According to r²SCAN+rVV10, CuMg2AlTe4 (Pc) has a unit cell volume (Z = 2) of 481.9 Å³.